Calculated properties

Crystal  Symmetry  Method  Remark  Result
In7P5As2  I-4m2  MACE-MPA-0+D3(BJ) (machine-learned potential)  -  volume of the unit cell 746.9 Å³; number of formula units Z 2
Ag8In8OTe7Se8  C2  HSEsol  -  volume of the unit cell 1824 Å³; number of atoms in the cell 64; volume per atom 28.50 Å³
Zn7Hg2S3Te6  Cm  PET-OMat-S (machine-learned potential)  -  volume of the unit cell 1001 Å³; number of formula units Z 2
Cu3Al  P4/mmm  EAM (force field)  -  volume of the unit cell (4 atoms) 47.93 Å³; volume per atom 11.98 Å³
Cu4MgO5  C2/c  r2SCAN  -  volume of the unit cell 397.2 Å³; number of formula units Z 4
NbCu2Co  P4/mmm  PET-OMat-S (machine-learned potential)  -  volume of the unit cell 52.79 Å³; number of formula units Z 1; volume per atom 13.20 Å³
CrMnNi4  Amm2  MACE-MPA-0 (machine-learned potential)  -  volume of the unit cell 134.6 Å³; number of formula units Z 2
(C4H4N2)(C2I2)  C2/m  r²SCAN+D4  -  volume of the unit cell 444.4 Å³; number of formula units Z 2
Ba2MnZn2Sb2O2  I4/mmm  r2SCAN  -  volume of the unit cell 387.4 Å³; number of atoms in the cell 18
NaAlTe2  P3m1  SevenNet-0 (machine-learned potential)  -  volume of the unit cell (Z = 1) 142.0 Å³
HfMo3Ga2C2  P3m1  r²SCAN+SOC  -  volume of the unit cell (8 atoms) 110.9 Å³
NiIr2S4  Fd-3m  r2SCAN  -  volume of the unit cell (Z = 8) 932.4 Å³
Pd4Ag3  Immm  SevenNet-l3i5 (machine-learned potential)  -  volume of the unit cell 230.3 Å³; number of atoms in the cell 14
Hf3ZrN4  Cmmm  MACE-MPA-0 (machine-learned potential)  -  volume of the unit cell 188.7 Å³; number of formula units Z 2; volume per atom 11.80 Å³
TiSe2 (titanium(IV) selenide)  Pbcn  PBEsol  -  volume of the unit cell 251.8 Å³; number of formula units Z 4
BaNi2Si  P63/mmc  r2SCAN  -  volume of the unit cell (8 atoms) 157.8 Å³; volume per atom 19.72 Å³
UBi2  P4/nmm  r2SCAN  not the ground state  volume of the unit cell (6 atoms) 185.9 Å³
PtIn  Pm-3m  SevenNet-l3i5 (machine-learned potential)  -  volume of the unit cell 36.77 Å³; number of atoms in the cell 2
CdCl2 (cadmium dichloride)  R-3m  r²SCAN+rVV10  -  volume of the unit cell (hexagonal axes) 220.9 Å³; number of formula units Z 3
NiSnP  F-43m  r2SCAN  -  volume of the unit cell (12 atoms) 206.8 Å³; volume per atom 17.23 Å³
Ti2AgAl3  Cmmm  EAM (force field)  doubtful: it relaxed to a cell whose proportions differ from the given one's by over 8%  volume of the unit cell (12 atoms) 208.9 Å³
CdIn2SnP4  I-4  r²SCAN+rVV10  -  volume of the unit cell (16 atoms) 405.3 Å³
SrIrIn  Pnma  BLYP  -  volume of the unit cell (Z = 4) 308.0 Å³
MgCdZn2O4  Pmm2  MACE-MPA-0 (machine-learned potential)  -  volume of the unit cell (8 atoms) 106.7 Å³; volume per atom 13.34 Å³